With r²SCAN+U, we obtain for AlVW2O8 (space group P2/c) a modulus of elasticity in shear of 105 GPa, a Young's modulus of 272 GPa, a Poisson's ratio of 0.30, a calculated density of 7.63 g cm⁻³, a bulk modulus under hydrostatic loading of 230 GPa and a Ranganathan–Ostoja-Starzewski anisotropy index of 0.29.
With PBEsol, we obtain for Ni substituting for Fe in epsilon-FeSi (space group P213) (1 in 16) a substitutional energy of 0.12 eV.